DFT results

Within DFT-r2SCAN, La$_{2}$Si (lanthanum silicide) (#189) is found to have a unit cell volume of 265.0 Å³ and a number of atoms in the cell of 9.